Formula	Symmetry	Method	Result
GeIn2S2Te2	Imm2	PET-MAD-S 1.6 (machine-learned potential)	volume of the unit cell 366.9 Å³; number of atoms in the cell 14
Ni3Hf5	P4/mmm, #123	DFT-PBEsol	volume of the unit cell 136.0 Å³; number of formula units Z 1
Ni4GeSi3	R3	PET-OMat-S (machine-learned potential)	volume of the unit cell (hexagonal axes, 24 atoms) 284.9 Å³
CuP3O9	P212121	DFT-r2SCAN	volume of the unit cell (52 atoms) 609.4 Å³